DFT-LDA gives intermetallic VIn4 (space group Im-3m) a unit cell volume of 235.8 Å³ and a number of atoms in the cell of 10. r2SCAN meta-GGA gives intermetallic Ag2Zn3Al2 (space group C2/m) a cell volume of 219.1 Å³ and a number of atoms in the cell of 14. rVV10 gives Pt2HfSSe5 (space group P3m1) a unit cell volume (Z = 1) of 205.7 Å³ and a volume per atom of 22.85 Å³. r2SCAN meta-GGA gives Pd2SrSiAs (space group I4mm) a volume of the unit cell (Z = 2) of 190.0 Å³. PET-OMat-S (machine-learned potential) predicts that intermetallic AuZr2 (space group I4/mmm) has a volume of the conventional unit cell (6 atoms) of 127.6 Å³. r2SCAN meta-GGA predicts that Rb2OsO4 (space group Cmc21) has a volume of the conventional unit cell of 505.4 Å³, a number of atoms in the cell of 28 and a volume per atom of 18.05 Å³. PET-OMAD-S (machine-learned potential) predicts that baddeleyite-type titania has a unit cell volume (12 atoms) of 114.4 Å³. DFT (PBEsol) gives MoInO4 (molybdenum indium oxide) (space group I41md) a unit cell volume of 288.0 Å³ and a number of formula units Z of 4. PW91 predicts that AlB2-type scandium diboride has a volume of the unit cell (3 atoms) of 30.05 Å³. PET-MAD-S 1.6 (machine-learned potential) predicts that Sc3As2S (space group Immm) has a unit cell volume (Z = 2) of 235.4 Å³. r2SCAN meta-GGA gives CoCu2In4 (space group R-3m) (remark: doubtful) a volume of the unit cell (hexagonal axes, Z = 3) of 388.9 Å³. PBE+D3(BJ) gives VMoSe3Te (space group P3m1) a unit-cell volume (Z = 2) of 246.6 Å³ and a volume per atom of 20.55 Å³.